First-principles data

* BaAg in Pm-3m: r2SCAN meta-GGA conventional cell volume 67.90 Å³, number of atoms in the cell 2
* Ta₂NiTe₃ in P2₁/m: r2SCAN+rVV10 cell volume 293.6 Å³, number of formula units Z 2, volume per atom 24.47 Å³
* SnAs₂ in Pbam: r2SCAN+rVV10 unit-cell volume (Z = 8) 650.4 Å³, volume per atom 27.10 Å³
* Nb₃Ru in Pm-3n: WC cell volume 133.1 Å³, number of atoms in the cell 8, volume per atom 16.64 Å³